Computed values

According to r²SCAN+rVV10, C5H6O7U (P21) has an energy above hull of 131 meV/atom, a cohesive energy of 5.32 eV/atom, a density of 3.45 g/cm³ and a formation energy with spin-orbit coupling of -1.191 eV/atom. According to r²SCAN+U, AlCoLi4O6 (C2, #5) has an energy above hull of 35 meV/atom and a density of 3.60 g/cm³. According to r²SCAN+rVV10, C28H32Cl2MnN8O2 (P-1) has an energy above hull of 181 meV/atom, a cohesive energy of 4.84 eV/atom and a density of 1.50 g/cm³. According to r2SCAN, AlH6Nd (R-3m, #166) (remark: 4f levels left out) has an energy above hull of 0.0 meV/atom and a density of 3.99 g/cm³. According to r²SCAN+rVV10, Mg3PoSe2 (Cc, #9) has an energy above hull of 36 meV/atom, a cohesive energy of 3.41 eV/atom, a density of 4.18 g/cm³ and a formation energy with spin-orbit coupling of -1.152 eV/atom. According to r²SCAN+U, CoMn2O24P6Ti3 (P1, #1) has an energy above hull of 15 meV/atom and a density of 3.29 g/cm³. At the r2SCAN level, Ca2PaS4 (Pbam, #55) shows an energy above hull of 40 meV/atom, a cohesive energy of 5.38 eV/atom, a density of 4.18 g/cm³ and a formation energy with spin-orbit coupling of -2.186 eV/atom. At the r2SCAN level, F2Mn2OSe2Sr2 (I4/mmm, #139) shows an energy above hull of 0.0 meV/atom, a cohesive energy of 4.77 eV/atom and a density of 5.10 g/cm³.